DFT results

| Compound | Symmetry | Theory | Bipolar splitting [eV] |
|---|---|---|---|
| RbAg₂FeV₂O₈ | #147 | r²SCAN+U | 0.00 |